PBEsol run on K₂Mg₂SbBi (I4̄m2) finished: energy relative to the P4mm ordering = -0.338 meV per atom